[r²SCAN+rVV10] Al3Te4 in R-3m: G = 20.0 GPa, E = 50.7 GPa, Poisson ratio = 0.27, volumetric mass density = 5.21 g/cm^3, bulk modulus (K) = 32.7 GPa, A_U = 1.4
[r²SCAN, for the best-conducting or the mean polarisation] anti-ThCr2Si2-type BiLa2O2: lowest plasmon resonance energy (max-conductivity or avg. polarization) = 2.04 eV
[r2SCAN meta-GGA] SrCuAuSi2 in I-4m2: reflectance at a wavelength of 450 nm = 41 %, reflectance at a wavelength of 550 nm = 39 %, reflectance at a wavelength of 633 nm = 40 %, reflectance at a wavelength of 650 nm = 40 %
[r2SCAN meta-GGA] RuV2 in I4/mmm: mean Bader effective charge Q_B of V = 0.63 e, mean Bader effective charge Q_B of Ru = -1.25 e